- cubic BAs (F-43m): harmonic phonons in HSE06 (as a correction to r2SCAN's) HSE06 mean phonon frequency ⟨ω⟩ 450 cm^-1, vibrational zero-point energy (ZPE) with the HSE06 hybrid functional 83.8 meV/atom, ω_min of primitive-cell-doubling phonons (HSE06, negative if imaginary) 145 cm^-1, maximum phonon frequency (HSE06) 752 cm^-1